r²SCAN with spin–orbit coupling predicts that HgZn2S3 (space group Fdd2) has a undoped conductivity over relaxation time (900 K) of 0.00087 ×10¹⁸ per Ω m s.
HSE06 with spin–orbit coupling predicts that SnP2Se3S3 (space group R3) has a undoped conductivity over relaxation time (a, 900 K) of 0.0011 ×10¹⁸ per Ω m s and a undoped conductivity over relaxation time (c, 900 K) of 0.00021 ×10¹⁸ per Ω m s.
r²SCAN with spin–orbit coupling gives Ba<sub>2</sub>SnSbP (space group P2<sub>1</sub>/m) (remark: The undoped crystal's own electrons and holes change the coefficient by 10 μV/K or more up to 10¹⁹ per cm³ at 300 K, up to 10²⁰ at 600 K and up to 10²⁰ at 900 K, and the second set's often at heavier doping and lower temperature too. Those values, of which some even have their sign reversed, hang on the gap, and on giving electrons and holes the same relaxation time. r2SCAN usually makes a gap too narrow. HSE06 gives these bands a gap of 0.23 eV) a undoped conductivity over relaxation time (third, 300 K) of 0.14 ×10¹⁸ per Ω m s, a undoped conductivity over relaxation time (third, 600 K) of 0.69 ×10¹⁸ per Ω m s and a undoped conductivity over relaxation time (third, 900 K) of 1.3 ×10¹⁸ per Ω m s.
HSE06 with spin–orbit coupling predicts that TaNiB<sub>2</sub> (space group Pnma) has a undoped conductivity over relaxation time (a, 300 K) of 360 ×10¹⁸ per Ω m s, a undoped conductivity over relaxation time (a, 600 K) of 370 ×10¹⁸ per Ω m s, a undoped conductivity over relaxation time (a, 900 K) of 370 ×10¹⁸ per Ω m s, a undoped conductivity over relaxation time (b, 300 K) of 210 ×10¹⁸ per Ω m s, a undoped conductivity over relaxation time (b, 600 K) of 210 ×10¹⁸ per Ω m s and a undoped conductivity over relaxation time (b, 900 K) of 220 ×10¹⁸ per Ω m s.
r²SCAN with spin–orbit coupling predicts that Sr<sub>2</sub>TaO<sub>3</sub>N (space group Cmcm) has a undoped conductivity over relaxation time (900 K) of 0.0027 ×10¹⁸ per Ω m s.
r²SCAN with spin–orbit coupling gives CaGe<sub>2</sub> (calcium digermanide) (space group P6<sub>3</sub>mc) (remark: The undoped crystal's own electrons and holes change the coefficient by 10 μV/K or more up to 10²⁰ per cm³ at 300 K, up to 10²⁰ at 600 K and up to 10²⁰ at 900 K, and the second set's often at heavier doping and lower temperature too. Those values, of which some even have their sign reversed, hang on the overlap, and on giving electrons and holes the same relaxation time. r2SCAN can close a real gap. HSE06 gives these bands no gap) a undoped conductivity over relaxation time (300 K) of 46 ×10¹⁸ per Ω m s, a undoped conductivity over relaxation time (600 K) of 48 ×10¹⁸ per Ω m s and a undoped conductivity over relaxation time (900 K) of 51 ×10¹⁸ per Ω m s.
r²SCAN with spin–orbit coupling predicts that CuCd<sub>2</sub>GaS<sub>4</sub> (space group Cm) (remark: The undoped crystal's own electrons and holes change the coefficient by 10 μV/K or more up to 10¹⁸ per cm³ at 300 K, up to 10¹⁹ at 600 K and up to 10²⁰ at 900 K, and the second set's often at heavier doping and lower temperature too. Those values, of which some even have their sign reversed, hang on the gap, and on giving electrons and holes the same relaxation time. r2SCAN usually makes a gap too narrow. HSE06 gives these bands a gap of 1.13 eV) has a undoped conductivity over relaxation time (third, 300 K) of 0.0078 ×10¹⁸ per Ω m s, a undoped conductivity over relaxation time (third, 600 K) of 0.26 ×10¹⁸ per Ω m s and a undoped conductivity over relaxation time (third, 900 K) of 0.93 ×10¹⁸ per Ω m s.
HSE06 with spin–orbit coupling predicts that Ca4Sb2Te (space group I-42d) has a undoped conductivity over relaxation time (900 K) of 0.00038 ×10¹⁸ per Ω m s.
r²SCAN with spin–orbit coupling predicts that Cu2InAlTe4 (space group I-4) (remark: The undoped crystal's own electrons and holes change the coefficient by 10 μV/K or more up to 10¹⁸ per cm³ at 900 K, and the second set's often at heavier doping and lower temperature too. Those values hang on the gap, and on giving electrons and holes the same relaxation time. r2SCAN usually makes a gap too narrow. HSE06 gives these bands a gap of 1.34 eV) has a undoped conductivity over relaxation time (600 K) of 0.0014 ×10¹⁸ per Ω m s and a undoped conductivity over relaxation time (900 K) of 0.042 ×10¹⁸ per Ω m s.
r²SCAN with spin–orbit coupling predicts that Hg<sub>3</sub>TeSe<sub>2</sub> (space group Cc) (remark: The undoped crystal's own electrons and holes change the coefficient by 10 μV/K or more up to 10¹⁹ per cm³ at 300 K, up to 10²⁰ at 600 K and up to 10²⁰ at 900 K, and the second set's often at heavier doping and lower temperature too. Those values, of which some even have their sign reversed, hang on the gap, and on giving electrons and holes the same relaxation time. r2SCAN can close a real gap. HSE06 gives these bands a gap of 0.01 eV) has a undoped conductivity over relaxation time (300 K) of 0.78 ×10¹⁸ per Ω m s, a undoped conductivity over relaxation time (600 K) of 2.1 ×10¹⁸ per Ω m s and a undoped conductivity over relaxation time (900 K) of 3.8 ×10¹⁸ per Ω m s.
r²SCAN with spin–orbit coupling gives LiZnN (lithium zinc nitride) (space group F-43m) (remark: The undoped crystal's own electrons and holes change the coefficient by 10 μV/K or more up to 10¹⁸ per cm³ at 900 K, and the second set's often at heavier doping and lower temperature too. Those values hang on the gap, and on giving electrons and holes the same relaxation time. r2SCAN usually makes a gap too narrow. HSE06 gives these bands a gap of 1.90 eV) a undoped conductivity over relaxation time (600 K) of 0.00026 ×10¹⁸ per Ω m s and a undoped conductivity over relaxation time (900 K) of 0.014 ×10¹⁸ per Ω m s.
HSE06 with spin–orbit coupling predicts that AgMnO<sub>4</sub> (silver permanganate) (space group P2<sub>1</sub>/c) has a undoped conductivity over relaxation time (best conducting, 900 K) of 0.0037 ×10¹⁸ per Ω m s, a undoped conductivity over relaxation time (second, 900 K) of 0.0016 ×10¹⁸ per Ω m s and a undoped conductivity over relaxation time (third, 900 K) of 0.00063 ×10¹⁸ per Ω m s.